Simulation summary

According to DFT-r2SCAN, Sc3Ga4Ge2 in P-62m, no. 189 has a spectral width of the hyperbolic regime of 0.00 eV and a mean imaginary part of the interband dielectric function from 800 to 2500 nm of 44.
At the DFT-r2SCAN level, Nb2Co2Zn in P4/mbm, no. 127 shows a Nb 4d PDOS at EF (states/eV/Nb atom) of 0.41, a Co 3d PDOS at EF (states/eV/Co atom) of 0.39 and a Zn 3d PDOS at EF (states/eV/Zn atom) of 0.009.
At the Boltzmann equation in r2SCAN level, ZnGa2TiN4 in I-42m, no. 121 (temperature: 300) shows an orientationally averaged κ_lat at 300 K from r2SCAN of 60.0 W/mK, a lattice contribution to the thermal conductivity along the least conducting axis at 300 K, calculated by solving the BTE with the r²SCAN functional of 59.26 W/mK, an anisotropy factor κ_lat(max)/κ_lat(min) at T = 300 K from the BTE with the r2SCAN meta-GGA of 1.02, an average phonon linewidth-to-frequency ratio at 300 K from the Boltzmann transport equation with r2SCAN of 0.56 % and a wave-like tunneling fraction of the lattice thermal conductivity at 300 K from the Boltzmann transport equation with r2SCAN of 0.27 %.
According to DFT-PBEsol, RbMgTeI in P3m1, no. 156 has a lowest q = 0 optical phonon frequency ν_opt (minus sign if imaginary) of 38.42 1/cm, a ⟨ε∞⟩ of 4.182, a Tr(κL)/3 at 300 K of 0.775 W/mK, a 300 K lattice thermal conductivity (LTC) transverse to the c axis of 0.800 W/mK, a c-axis phonon thermal conductivity κph at T = 300 K of 0.727 W/mK and an average κL at 300 K (isotopically pure) of 0.780 W/mK.
According to DFT-r2SCAN, Cs2FBr in R-3m, no. 166 has a formation enthalpy of -2.5 eV/atom.
At the DFT-r2SCAN level, La2YZnS5 in Cmc2_1, no. 36 shows a mean net atomic charge of La from Bader analysis of 1.83 e, a mean net atomic charge of Y from Bader analysis of 1.93 e, a mean net atomic charge of Zn from Bader analysis of 0.88 e and a mean net atomic charge of S from Bader analysis of -1.29 e.
At the DFT-HSE06 level, a substitutional C impurity at the P site (C_P) in AgIn3P2Se2 in P-4m2, no. 115 shows a trap level Et − Ev (0/-1) of 0.07 eV and a trap depth Ec − Et (0/-1) of 0.88 eV.
According to r2SCAN+rVV10, Rb3Se2S in P-62m, no. 189 has an E_above_hull of 8 meV atom⁻¹, an energy of cohesion of 2.93 eV/atom and a crystallographic density Dx of 3.37 g/cc.
According to DFT-r2SCAN, Cs3RbZn2F9 in P-3m1, no. 164 has a Zn atomic magnetic moment μ(Zn) of 0.15 Bohr magnetons.
According to HSE06+BSE, La2AsPO8 in I-4, no. 82 (under uniaxial strain of +2% in the [100] direction) (remark: doubtful) has an EB of the lowest-lying direct exciton of 1.037 eV, an energy of the lowest optically active exciton of 5.531 eV and a n at 589 nm including e–h interaction of 1.932.
At the DFT-r2SCAN level, Sr3Zn4Ge4 in Immm shows an average Bader volume of Sr of 18.6 Å3, an average Bader volume of Zn of 17.6 Å3 and an average Bader volume of Ge of 27.4 Å3.
According to HSE06 with spin–orbit coupling, Sb2Se2S in R3m, no. 160 has an intrinsic conductivity normalised by the relaxation time τ at 300 K of 2.5e-05 ×10¹⁸ per Ω m s, an intrinsic conductivity normalised by the relaxation time τ at 600 K of 0.018 ×10¹⁸ per Ω m s and an intrinsic conductivity normalised by the relaxation time τ at 900 K of 0.23 ×10¹⁸ per Ω m s.
According to DFT-r2SCAN, PtGa3 in Cmcm, no. 63 has an optical absorption per unit volume of a small spherical particle in water between 400 and 700 nm of 9.7 μm²/μm³ and an optical absorption per unit volume of a small spherical particle in water between 700 and 1350 nm of 3.7 μm²/μm³.
According to DFT-r2SCAN, Ni2Co3S8 in P6_3mc, no. 186 has a formation enthalpy of -0.4 eV/atom.
At the DFT-r2SCAN level, CoAl2Cr3S8 in R3m, no. 160 (T = 600 K) shows a size of cubic forces relative to harmonic forces in per cent for classical thermal motion of 23, a Γ_4ph as a percentage of Γ_total for heat-carrying phonons of 7 and a percentage of lattice thermal conductivity from wave-like tunnelling of 5.
At the DFT-r2SCAN level, the CdAl4O7(110) surface in C2/c, no. 15 (outermost layer O, subsurface Al, from the bulk band edges) shows a surface IP of 7.0 eV.
According to r2SCAN+U, the (100) surface of CoSn2O5 in Cmcm (ending in CoSn2O5 over CoSn2O5) has a surface energy per unit area of 1.0 J m⁻².
At the DFT-r2SCAN level, InGa3As4 in Pmm2, no. 25 shows a lowest q = 0 optical phonon frequency ν_opt (minus sign if imaginary) of 58.70 1/cm.
According to DFT-r2SCAN, CuAu-ordered InGaP2 in P-4m2 has a Ga NQCC (absolute value) of 6.33 MHz, a highest nuclear quadrupole resonance frequency of gallium of 3.17 MHz, a Vzz(P) of -1.43 ×10²¹ V/m² and a P quadrupolar asymmetry parameter ηQ of 0.60.
According to DFT-r2SCAN, YRuP in Pnma, no. 62 has a R(450 nm) of 44 %, a R(550 nm) of 42 %, a R(633 nm) of 43 % and a R(650 nm) of 44 %.
According to DFT-r2SCAN, Ti5Fe4Pd in P4/mmm, no. 123 has a largest on-site spin moment (sphere-integrated) of 1.80 Bohr magnetons.
At the MACE-MPA-0 (machine-learned potential) level, HfFeNiSi2 in I-4m2, no. 119 shows a G_VRH of 77.84 GPa, a Hill-averaged Young's modulus of 203.1 GPa, an elastic modulus C11 of 246.6 GPa, an elastic modulus C12 of 118.4 GPa, an elastic modulus C13 of 140.7 GPa and an elastic modulus C33 of 271.7 GPa.
According to r2SCAN with HSE06 band edges, a substitutional Sn impurity at the In site (Sn_In) in AgZn3InS5 in P1, no. 1 (1a site (1.0, 0.6, 0.8), most favorable growth conditions for the defect) has a defect formation energy of the +1 charge state for EF at the valence band edge of -0.79 eV and a defect formation energy of the -1 charge state for EF at the valence band edge of 2.81 eV.
According to HSE06+D3(BJ), Pt2Se3Te in P3m1, no. 156 (pressurized to 2 GPa) has a density of states within about 0.2 eV of the Fermi energy of 0.216 states/eV per atom.